Simulation summary

* CdBiS2Cl (Pnma, no. 62): PET-OMat-S (machine-learned potential) cell volume (20 atoms) 498.0 Å³
* FeIr2Cd3 (P4/mmm, no. 123): MACE-MPA-0 (machine-learned potential) (remark: not the ground state) volume of the unit cell (6 atoms) 100.8 Å³
* MnAl2Sn (P-1, no. 2): DFT (r2SCAN) conventional cell volume 1554 Å³, number of atoms in the cell 80, volume per atom 19.42 Å³
* LuAu2 (I4/mmm, no. 139): DFT (PBE) cell volume V (Z = 2) 122.1 Å³, volume per atom 20.34 Å³
* Zn3AsCl3 (Pm, no. 6): PET-OMAD-S (machine-learned potential) unit cell volume (7 atoms) 175.4 Å³
* TaNb4C5 (C2/m): PET-OMAD-S (machine-learned potential) conventional cell volume (20 atoms) 220.3 Å³
* HfZrSn2Te8 (I-4m2): DFT (LDA) unit cell volume 804.0 Å³, number of formula units Z 2
* Rb2BaCdF6 (P21/c, no. 14): DFT (r2SCAN) unit cell volume 398.4 Å³, number of atoms in the cell 20, volume per atom 19.92 Å³
* SmWO3N (P-1, no. 2): DFT (r2SCAN) volume of the unit cell (Z = 2) 158.8 Å³, volume per atom 13.23 Å³
* Zr2N2Te (P63/mmc, no. 194): hybrid DFT (HSE06) volume of the unit cell (10 atoms) 164.9 Å³
* Li3Mn4CuP4 (P4/nmm, no. 129): DFT (r2SCAN) cell volume 380.6 Å³, number of formula units Z 2
* HfZrCuAl (F-43m): DFT (PBEsol) unit cell volume 283.1 Å³, number of formula units Z 4, volume per atom 17.70 Å³
* BaCuTeF (P4/nmm, no. 129): MACE-MPA-0 (machine-learned potential) unit cell volume (8 atoms) 190.7 Å³, volume per atom 23.84 Å³
* Li2RhGa (F-43m): MACE-MPA-0 (machine-learned potential) conventional cell volume 216.8 Å³, number of formula units Z 4, volume per atom 13.55 Å³
* Li2NiSiO4 (Pmn21, no. 31): r2SCAN+U unit-cell volume (Z = 2) 160.0 Å³, volume per atom 10.00 Å³
* BaBiRuO6 (P312, no. 149): DFT (r2SCAN) conventional cell volume 146.5 Å³, number of atoms in the cell 9, volume per atom 16.28 Å³
* greigite (Fe3S4) (Fd-3m, no. 227): r2SCAN+rVV10 conventional cell volume 955.4 Å³, number of atoms in the cell 56
* Hf12CoAgBi4 (P-62m, no. 189): DFT (PBE) conventional cell volume 397.6 Å³, number of formula units Z 1
* Zn2STe (R3m, no. 160): DFT (PBEsol) unit cell volume (hexagonal axes, 12 atoms) 281.6 Å³, volume per atom 23.47 Å³
* ScCl3 (R-3, no. 148): r2SCAN+D3 unit-cell volume (hexagonal axes, 24 atoms) 617.5 Å³
* HfIrAgSn (I-4m2, no. 119): DFT (r2SCAN) cell volume V (8 atoms) 143.6 Å³, volume per atom 17.95 Å³
* LiZn3InS5 (C2, no. 5): r2SCAN+rVV10 conventional cell volume 819.2 Å³, number of formula units Z 4
* Ag22Cu8TiTa8MoTe40 (P-4, no. 81): DFT (r2SCAN) cell volume V (Z = 1) 2496 Å³
* Nb8Co (I4/mmm, no. 139): PET-OMat-S (machine-learned potential) cell volume (Z = 2) 314.2 Å³